Simulation summary

Within HSE06, LaMnRuP2 in I-4m2 is found to have a theoretical band gap of 0.00 eV. Within r²SCAN+rVV10, triclinic BaAg2SnTe3Se in P1 is found to have a theoretical band gap of 0.23 eV.